According to PET-OMAD-S (machine-learned potential), Ag3CuSe2 in No. 72 (remark: doubtful: it relaxed to a cell whose proportions differ from the given one's by over 8%) has an energy relative to the R32 structure of 3.61 meV/atom.